First-principles data

## Ca2Fe2O5 (Pnma)
revPBE results
Fe spin magnetic moment m_s: 3.54 μ_B
measured: ordered moment 4.5 μB (for Fe, 4.2 K)